1. TlVO<sub>2</sub>(SO<sub>4</sub>)·3H<sub>2</sub>O (P2<sub>1</sub>, No. 4): r2SCAN effective e<sub>33</sub> along the optimum direction 0.30 C/m², maximum longitudinal piezoelectric strain constant 6.8 pC/N, maximum piezoelectric strain constant in shear 11.8 pC/N, magnitude of d<sub>h</sub> 6.2 pC/N, maximum longitudinal piezoelectric voltage coefficient 84.4 mV m/N, maximum piezoelectric coupling k² for the thickness mode 2.3 %
2. tetragonal cadmium diphosphide: r2SCAN effective e<sub>33</sub> along the optimum direction 0.00 C/m², maximum longitudinal piezoelectric strain constant 0.0 pC/N, maximum piezoelectric strain constant in shear 0.2 pC/N, magnitude of d<sub>h</sub> 0.0 pC/N, maximum longitudinal piezoelectric voltage coefficient 0.0 mV m/N, maximum piezoelectric coupling k² for the thickness mode 0.0 %
3. monoclinic gallium sesquiselenide: r2SCAN effective e<sub>33</sub> along the optimum direction 0.16 C/m², maximum longitudinal piezoelectric strain constant 3.0 pC/N, maximum piezoelectric strain constant in shear 5.9 pC/N, magnitude of d<sub>h</sub> 0.5 pC/N, maximum longitudinal piezoelectric voltage coefficient 33.5 mV m/N, maximum piezoelectric coupling k² for the thickness mode 0.4 %
4. Zr<sub>9</sub>VO<sub>20</sub> (P1, No. 1): r²SCAN+U and HSE06 effective e<sub>33</sub> along the optimum direction 0.50 C/m², maximum longitudinal piezoelectric strain constant 13.6 pC/N, maximum piezoelectric strain constant in shear 18.6 pC/N, magnitude of d<sub>h</sub> 4.5 pC/N, maximum longitudinal piezoelectric voltage coefficient 101 mV m/N, maximum piezoelectric coupling k² for the thickness mode 1.3 %
5. Zn<sub>4</sub>MnSe<sub>4</sub>S (Imm2, No. 44): r²SCAN and PBEsol+U effective e<sub>33</sub> along the optimum direction 0.07 C/m², maximum longitudinal piezoelectric strain constant 0.9 pC/N, maximum piezoelectric strain constant in shear 2.0 pC/N, magnitude of d<sub>h</sub> 0.1 pC/N, maximum longitudinal piezoelectric voltage coefficient 10.8 mV m/N, maximum piezoelectric coupling k² for the thickness mode 0.0 %
6. PtSnSe (P213): r2SCAN effective e<sub>33</sub> along the optimum direction 0.06 C/m², maximum longitudinal piezoelectric strain constant 0.5 pC/N, maximum piezoelectric strain constant in shear 0.9 pC/N, magnitude of d<sub>h</sub> 0.0 pC/N, maximum longitudinal piezoelectric voltage coefficient 2.0 mV m/N, maximum piezoelectric coupling k² for the thickness mode 0.0 %
7. Cd<sub>3</sub>ZnS<sub>4</sub> (P-43m, No. 215): r2SCAN effective e<sub>33</sub> along the optimum direction 0.31 C/m², maximum longitudinal piezoelectric strain constant 5.2 pC/N, maximum piezoelectric strain constant in shear 8.9 pC/N, magnitude of d<sub>h</sub> 0.0 pC/N, maximum longitudinal piezoelectric voltage coefficient 62.5 mV m/N, maximum piezoelectric coupling k² for the thickness mode 1.1 %
8. Se<sub>3</sub>S<sub>2</sub> (Cc, No. 9): r²SCAN+rVV10 and r²SCAN effective e<sub>33</sub> along the optimum direction 0.06 C/m², maximum piezoelectric coupling k² for the thickness mode 0.4 %, thin-film piezo coefficient e31f (max.) 0.11 C/m², maximum piezoelectric energy-harvesting figure of merit (FOM) 0.22 GPa